post-perovskite CaPtO3 was studied in PBE0, where its unit cell volume (20 atoms) equals 226.8 Å³ and its volume per atom equals 11.34 Å³.

CaTiNbIr2 (space group I-4m2) was studied in r2SCAN-L, where its unit cell volume (Z = 2) equals 201.9 Å³.